Calculated properties

r2SCAN-L run on NbMo (Pm-3m) finished: cell volume V = 33.67 Å³, number of atoms in the cell = 2
r2SCAN+rVV10 run on tetragonal Ag1 Al5 Te8 (No. 111) finished: conventional cell volume = 435.3 Å³, number of atoms in the cell = 14
r2SCAN+rVV10 run on monoclinic La3 O6 Sc1 (No. 8) finished: conventional cell volume (Z = 2) = 311.0 Å³, volume per atom = 15.55 Å³
r2SCAN run on monoclinic Ir1 Pd2 Te4 (No. 12) finished: cell volume V (14 atoms) = 322.6 Å³
AM05 run on cubic Ho1 Rh2 (No. 227) finished: cell volume = 406.1 Å³, number of atoms in the cell = 24
PBEsol run on YSc2ZnN (P4/mmm) finished: unit-cell volume = 90.08 Å³, number of formula units Z = 1
r2SCAN+D3 run on GdMnO3 (Pnma) finished: conventional cell volume (20 atoms) = 229.4 Å³
r2SCAN run on monoclinic Bi2 La2 Lu2 P1 Sb1 (No. 10) finished: cell volume V = 245.7 Å³, number of formula units Z = 1
PBE+D3(BJ) run on monoclinic Hf1 Re1 Se4 (No. 10) finished: cell volume V = 125.2 Å³, number of atoms in the cell = 6, volume per atom = 20.87 Å³
r2SCAN run on CaFeOTe (P21/m) finished: cell volume V (Z = 2) = 164.0 Å³, volume per atom = 20.50 Å³
PBE+D3(BJ) run on sphalerite-type cadmium telluride finished: unit-cell volume (Z = 4) = 277.6 Å³
r2SCAN run on tetragonal Au2 Pd9 Zn1 (No. 123) finished: volume of the unit cell (12 atoms) = 182.3 Å³, volume per atom = 15.19 Å³
HSE06 run on K2PdP2 (Cmcm) finished: cell volume V (20 atoms) = 535.6 Å³
r2SCAN run on monoclinic silver thiocyanate finished: unit cell volume = 572.2 Å³, number of atoms in the cell = 32, volume per atom = 17.88 Å³
PBEsol run on orthorhombic As4 Ga3 In1 (No. 38) finished: volume of the unit cell = 405.6 Å³, number of formula units Z = 2
PBE run on monoclinic Li2 Nb1 O6 Ta1 (No. 15) finished: cell volume V = 501.2 Å³, number of atoms in the cell = 40